Reported measurements

compound, source, Sommerfeld coefficient [mJ/(mol K²)]
"Mg2Si0.4Sn0.6 (1.7e+20 carriers per cm³, n-type, Sb-doped (y = 0.015))", experimental, 0.579
"Pd0.9835Ni0.0165 (zero field, at 0 K)", experimental, 12.53
"Nb0.055Mo0.301Re0.187Ru0.383Rh0.074 (P63/mmc, hcp)", experimental, 3.93
"YbPd2Si2 (I4/mmm, ThCr2Si2 type)", experimental, 203
PrTi2Al20, experimental, 100
CeAl3 (low temperature), experimental, 1620
K, experimental, 2
V (mean of experimental values), experimental, 9.04
"NbC0.86 (Fm-3m, B1 (NaCl type))", experimental, 2.21
"W0.12Re0.88 (P63/mmc, A3 (hcp))", experimental, 3.76
Co (low temperature), experimental, 5.02
Zn (rough value), experimental, 0.586
"CeCu2Si2 (normal-state C/T at Tc, 0.63 K)", experimental, 830
"CeAl3 (hexagonal, low temperature)", experimental, 1600
Th, experimental, 4.4
"Th (Fm-3m, α, A1)", experimental, 4.32
As (crystalline), experimental, 0.19
"TiC (Fm-3m, B1 (NaCl type))", experimental, 0.51
"Ce5Rh3 (Pu5Rh3 type, low-temperature value, magnetically ordered state, zero field)", experimental, 649.6
"U0.85La0.15Al2 (zero field, at 0 K)", experimental, 238.2
"TaS2 (powder, 1T, quenched; linear fit, large low-T deviation, may include impurity contribution)", experimental, 1.401
NaAlGe, experimental, 0.441
Rh, experimental, 4.6
Pt (fcc), experimental, 6.49
"CePd2Ga (Pnma, YPd2Si type, in the antiferromagnetic state)", experimental, 63.2
"UCo2 (enhanced by spin fluctuations, fit with T^3 lnT term below 6 K)", experimental, 35.4
Pt, experimental, 6.54
Co1.008Si, experimental, 2.63
"Pd (Fm-3m, fcc)", experimental, 9.36
"UNiGa (P-62m, ZrNiAl type, low-temperature C/T, lowest T or extrapolated to 0 K)", experimental, 59.1
Pb, experimental, 2.94
"YbCo2Zn20 (Fd-3m, CeCr2Al20 type)", experimental, 7889